DFT results

Task: estimate the r2SCAN result for Y4AsS2 (C2/m).
Answer: volume 25 Å³ per atom

Q: What does HSE06 give for ordered Sr0.5Ca0.5N6 (F222)?
A: The volume is 14 Å³ per atom.

Q: What does r2SCAN give for Cu3AuS2 (R-3m)?
A: The volume is 21 Å³ per atom.

Q: What does BEEF-vdW give for AgSc2In (P4/mmm)?
A: The volume is 22 Å³ per atom.